According to PBEsol, Ca3GeF2 [Cmcm] (remark: doubtful) has an electron band mass of 0.18 m_e.

At the rVV10 level, C14H12O8S4 [P-1] (+1% biaxial strain in the (001) plane) (remark: doubtful) shows an electron band mass of 3.17 m_e.

At the r²SCAN level, Li2Zr(PO4)2 [P-3, No. 147] shows an electron band mass of 8.40 m_e.

At the rev-vdW-DF2 level, Ga4TeSeS2 [Cm] shows an electron band mass of 0.16 m_e.

According to r²SCAN, orthorhombic WSnO4 has an electron band mass of 2.64 m_e.

At the r²SCAN level, Sr4Zn3F14 [P-62m] shows an electron band mass of 0.58 m_e.

At the r2SCAN+rVV10 level, C6H9NO4 [P2_12_12_1, No. 19] shows an electron band mass of 4.00 m_e.

According to r²SCAN, Li3AgPu2Se6 [C2/m] has an electron band mass of 12.00 m_e.

According to r2SCAN+rVV10, C8H8O4Zn [P-1, No. 2] has an electron band mass of 1.70 m_e.

According to r2SCAN+D3(BJ), MgZn2Hg3Se4Te2 [Cm] has an electron band mass of 0.08 m_e.

At the N12 level, Zn7Se2Te5 [R3m, No. 160] shows an electron band mass of 0.10 m_e.

At the r²SCAN level, Rb2ZnSn [Cmcm, No. 63] shows an electron band mass of 0.83 m_e.

According to r²SCAN, RhF3 [Cmc2_1, No. 36] has an electron band mass of 2.00 m_e.

At the EV93 level, ZrTa3O6 [R-3, No. 148] shows an electron band mass of 2.66 m_e.

At the r²SCAN level, AuGe12Si16P3 [P1, No. 1] shows an electron band mass of 0.33 m_e.

According to r2SCAN+U, BaVF4 [Cmcm, No. 63] has an electron band mass of 0.58 m_e.

According to r²SCAN, RbGd2CuSeS3 [Cmcm] has an electron band mass of 0.87 m_e.

According to r²SCAN, Ag10Si3S11 [P-1, No. 2] has an electron band mass of 0.30 m_e.

According to r²SCAN, EuAlTeO6 [P312] has an electron band mass of 12.00 m_e.

At the rMGGAC level, B2 SrTe (at 2 GPa) shows an electron band mass of 0.39 m_e.

At the r²SCAN level, KRbMg2Bi2 [P4mm, No. 99] shows an electron band mass of 0.10 m_e.

According to r²SCAN, TaNbO5 [Pnma] has an electron band mass of 0.95 m_e.

According to r²SCAN, Rb3AuC4N4 [R3c, No. 161] (remark: doubtful: two programs disagree under PBEsol) has an electron band mass of 2.22 m_e.

At the r2SCAN+rVV10 level, Cs4RbI5 [Immm, No. 71] shows an electron band mass of 0.36 m_e.

According to r²SCAN, Na3Ag3P2 [R-3m, No. 166] has an electron band mass of 0.22 m_e.

According to r²SCAN, KCe2CuS5 [I4/mcm, No. 140] has an electron band mass of 17.00 m_e.

At the r2SCAN+rVV10 level, CsRbPtSe2 [Imm2, No. 44] shows an electron band mass of 0.84 m_e.

At the PBEsol level, PbHgZn2S4 [R3m, No. 160] shows an electron band mass of 0.70 m_e.

At the rVV10 level, a nanosheet of TiSnPtS6 [R3, No. 146] (4 layers) shows an electron band mass of 1.03 m_e.

According to r2SCAN+rVV10, AsF5 [P6_3/mmc, No. 194] has an electron band mass of 0.84 m_e.

According to r2SCAN+rVV10, K2TbErTe4 [P2/m, No. 10] has an electron band mass of 0.50 m_e.

At the r²SCAN level, TlBa2ReN4 [P2_1/m, No. 11] shows an electron band mass of 0.70 m_e.